Simulation summary

| Formula | Space group | System | Method | Remark | Result |
|---|---|---|---|---|---|
| C14H10CdN2O5 | P2/c | - | r2SCAN+rVV10 | - | electric field gradient (EFG) Vzz at nitrogen nuclei -10.8 ×10²¹ V/m²; electric field gradient asymmetry η at the nitrogen nucleus 0.37; magnitude of CQ(N) 5.34 MHz; max. NQR freq. (N) 4.50 MHz; electric field gradient (EFG) Vzz at cadmium nuclei -8.52 ×10²¹ V/m²; electric field gradient asymmetry η at the cadmium nucleus 0.32 |
| B4Ba2O11Sc2 | C2/c | Va_{O} center, frac. coords [0.01, 0.22, 1.0], Wyckoff symbol 8f | hybrid DFT (HSE06) | further charges may be stable | (2+/0) CTL above the VBM 3.64 eV; (2+/0) CTL below the CBM 1.67 eV |
| Cu4Ga8Y | C2/m | Va_{Ga}^0 center (site 3 of 4), 26-site supercell | HISS | - | average DOS within approximately ±0.4 eV of the Fermi level 0.234 states/eV per atom |
| La2GeI2 | R-3m | - | r2SCAN with spin–orbit coupling | - | valence-band spin splitting Δv 0.00 meV; k-linear spin-splitting coefficient of the valence band 0.00 eV Å; spin-orbit-induced spin splitting in the conduction band 0.00 meV; conduction-band spin-splitting coefficient α 0.00 eV Å |
| AuGa2LaZn | I-4m2 | - | DFT (r2SCAN) | - | DOS at EF 0.34 per eV per atom |
| InMgPd6 | I4mm | - | DFT (r2SCAN) | - | formation enthalpy -0.48 eV atom⁻¹ |
| CsI4Y | C2/c | - | r2SCAN+rVV10 | - | b-axis hole mass mh,b 1.5 m₀; hole effective mass mh* at 15° from the (001) normal 1.6 m₀; valence-band hole effective mass at an angle of 15° to a 9.7 m₀ |
| AsHf2Te2 | R-3m | - | r2SCAN+rVV10 | metallic, and in good metals electrons carry most of the heat | B/G 1.53; longitudinal wave speed cL 3.02 km s⁻¹; speed of sound (transverse waves) 1.79 km s⁻¹; Debye sound velocity vD 1.98 km s⁻¹; θD 199 K; theoretical minimum κL 0.42 W m⁻¹ K⁻¹ |
| NV2 | P42/mnm | - | DFT (r2SCAN) | - | V/N 10.6 Å³/atom |
| Ca2Ga7Ge | P-4m2 | - | DFT (r2SCAN) | - | worst-axis ρ0λ 82.5 ×10⁻¹⁶ Ω m² |
| reidite (O4SiZr) | - | - | DFT (r2SCAN) | - | average vibrational frequency of the zirconium atoms 232 cm⁻¹; average vibrational frequency of the silicon atoms 554 cm⁻¹; average vibrational frequency of the oxygen atoms 522 cm⁻¹ |
| C18H12AgS12 | P-1 | - | LAK | - | average DOS within approximately ±0.4 eV of the Fermi level 0.132 states/eV per atom |
| non-crystalline ZrO2–HfO2–TiO2 (76 mol% ZrO2, 12 mol% HfO2, 12 mol% TiO2) | - | - | r2SCAN+rVV10 | a learned potential made the glass | Cahill-Watson-Pohl minimum thermal conductivity at room temperature 1.1 W m⁻¹ K⁻¹; high-temperature minimum thermal conductivity (Cahill model) 1.3 W m⁻¹ K⁻¹; longitudinal acoustic (LA) sound velocity vLA 6.02 km s⁻¹; transverse sound velocity 3.03 km s⁻¹ |
| InNbO3 | R-3 | - | r2SCAN shifted to the HSE06 gap | - | ordinary refractive index at 589 nm 2.74; nc(589 nm) 2.58 |
| CrF6Ni | R-3 | - | PET-OMat-S (machine-learned potential) | - | lowest zone-center optical phonon frequency (negative if imaginary) 117.8 cm⁻¹ |
| Ca3Pb(CO3)4 | R32 | - | DFT (r2SCAN) | - | formation enthalpy -2.19 eV atom⁻¹ |